Simulation summary

crystal; symmetry; functional; E_F − E_V at the p-type doping limit [eV]; CBM energy minus n-type Fermi-level pinning energy [eV]
Cd₄O₅Zn; I4/m, #87; the study of doping limits (r2SCAN, against HSE06's band edges); 0.77; -1.56
Al₄C₄Hf; P3̄m1, #164; the study of doping limits (r2SCAN, against HSE06's band edges); 0.11; -1.18